DFT results

- K2VF5 (Immm): r²SCAN+U volume 16.5 Å3/atom
- cubic LaPb3(110) on top of cubic SrTiO3(110): r²SCAN+rVV10 shortest distance across the interface 2.32 Å, potential step due to the interface dipole -0.60 eV
- orthorhombic BaPt5Ge2 (barium platinum germanide) (Immm), (001) surface: r2SCAN meta-GGA surface energy σ 1.07 J m-2
- MgTl2SeSTe2 (P1): r2SCAN meta-GGA harmonic mean of the directional hole effective masses 0.204 m_e